First-principles data

[HSE] YAl7N8 in Cm, Y 3d5/2 core level: VBM-referenced binding energy (BE) = 152.29 eV
[HSE] brannerite-type O₆V₂Zn, XPS O 1s signal: VBM-referenced binding energy (BE) = 526.67 eV
[r²SCAN] Ba3BiN in P63/mmc, Ba 3d core level, reference: barium, in space group 229: VBM-referenced binding energy (BE) = 779.59 eV, core-level binding energy shift = -0.91 eV, initial-state component of the XPS chemical shift = -1.63 eV, final-state screening contribution to the chemical shift = 0.72 eV
[r²SCAN] chalcopyrite GeP₂Zn in I4̄2d, no. 122, XPS Zn 2p signal, reference: zinc, in space group 194: VBM-referenced binding energy (BE) = 1021.35 eV, core-level binding energy shift = -0.45 eV, initial-state component of the XPS chemical shift = -0.96 eV, final-state screening contribution to the chemical shift = 0.51 eV
[r²SCAN] BiO₆ScU in P3̄1c, no. 163, XPS O 1s signal, reference: IrO2, in space group 136: VBM-referenced binding energy (BE) = 528.21 eV, core-level binding energy shift = -1.79 eV, initial-state component of the XPS chemical shift = -2.71 eV, final-state screening contribution to the chemical shift = 0.93 eV
[HSE] Cu3B7O13Cl in F-43c, Cu 2p3/2 core level: VBM-referenced binding energy (BE) = 929.32 eV
[r²SCAN] Ca₃MgO₄ in Pmmm, no. 47, XPS Ca 2p signal, reference: calcium, in space group 225: VBM-referenced binding energy (BE) = 343.33 eV, core-level binding energy shift = -2.87 eV, initial-state component of the XPS chemical shift = -5.42 eV, final-state screening contribution to the chemical shift = 2.55 eV
[r²SCAN] BaMn₂O₁₄P₄ in P1̄, no. 2, XPS P 2p signal, reference: CoP, in space group 62: VBM-referenced binding energy (BE) = 132.16 eV, core-level binding energy shift = 2.66 eV, initial-state component of the XPS chemical shift = 0.12 eV, final-state screening contribution to the chemical shift = 2.53 eV
[r²SCAN] O₃SrZr in P4/mbm, no. 127, XPS Sr 3d signal, reference: strontium, in space group 225: VBM-referenced binding energy (BE) = 131.67 eV, core-level binding energy shift = -2.53 eV, initial-state component of the XPS chemical shift = -4.21 eV, final-state screening contribution to the chemical shift = 1.68 eV
[HSE] stannite Cu₂MnS₄Sn, XPS S 2p3/2 signal: VBM-referenced binding energy (BE) = 161.22 eV
[HSE] Ba₂O₃Zn in C2/c, no. 15, XPS Zn 2p3/2 signal: VBM-referenced binding energy (BE) = 1016.41 eV
[HSE] Ba3WO6 in Fm-3m, Ba 3d5/2 core level: VBM-referenced binding energy (BE) = 773.79 eV
[HSE] AgAsCu₂S₄ in I4̄2m, no. 121, XPS S 2p3/2 signal: VBM-referenced binding energy (BE) = 161.46 eV
[r²SCAN] HfO₄Si in I4₁/amd, no. 141, XPS Hf 4f signal, reference: hafnium, in space group 194: VBM-referenced binding energy (BE) = 14.70 eV, core-level binding energy shift = 0.50 eV, initial-state component of the XPS chemical shift = -1.66 eV, final-state screening contribution to the chemical shift = 2.15 eV
[HSE] Sc₂Se₃ in Fddd, no. 70, XPS Se 3d5/2 signal: VBM-referenced binding energy (BE) = 52.36 eV
[r²SCAN] chalcopyrite AgGaS₂ in I4̄2d, no. 122, XPS S 2p signal, reference: 2H-TaS2, in space group 194: VBM-referenced binding energy (BE) = 161.45 eV, core-level binding energy shift = 0.64 eV, initial-state component of the XPS chemical shift = 0.06 eV, final-state screening contribution to the chemical shift = 0.58 eV
[r2SCAN+U] Ba₂O₉P₂V in C2/c, no. 15, XPS O 1s signal: VBM-referenced binding energy (BE) = 530.16 eV
[r²SCAN] ordered In₀.₇₅Al₀.₂₅As in P4̄3m, no. 215, XPS In 3d signal, reference: indium, in space group 139: VBM-referenced binding energy (BE) = 443.82 eV, core-level binding energy shift = -0.08 eV, initial-state component of the XPS chemical shift = -0.62 eV, final-state screening contribution to the chemical shift = 0.54 eV
[HSE] O₅TaV in Pnma, no. 62, XPS Ta 4f7/2 signal: VBM-referenced binding energy (BE) = 22.82 eV
[HSE] scheelite-type CaO₄W, XPS Ca 2p3/2 signal: VBM-referenced binding energy (BE) = 342.80 eV
[r²SCAN] MoO₅V in P4/n, no. 85, XPS Mo 3d signal, reference: molybdenum, in space group 229: VBM-referenced binding energy (BE) = 231.05 eV, core-level binding energy shift = 3.15 eV, initial-state component of the XPS chemical shift = 1.84 eV, final-state screening contribution to the chemical shift = 1.31 eV
[r²SCAN] O₇STe₂ in Pmn2₁, no. 31, XPS S 2p signal, reference: 2H-TaS2, in space group 194: VBM-referenced binding energy (BE) = 166.88 eV, core-level binding energy shift = 6.07 eV, initial-state component of the XPS chemical shift = 4.07 eV, final-state screening contribution to the chemical shift = 2.00 eV
[r²SCAN] La₂O₅Si in C2/c, no. 15, XPS O 1s signal, reference: IrO2, in space group 136: VBM-referenced binding energy (BE) = 528.02 eV, core-level binding energy shift = -1.98 eV, initial-state component of the XPS chemical shift = -3.99 eV, final-state screening contribution to the chemical shift = 2.02 eV
[r²SCAN] pyrite-type GeN₂ in Pa3̄, no. 205, XPS Ge 3d signal, reference: germanium, in space group 227: VBM-referenced binding energy (BE) = 29.86 eV, core-level binding energy shift = 0.50 eV, initial-state component of the XPS chemical shift = 0.15 eV, final-state screening contribution to the chemical shift = 0.35 eV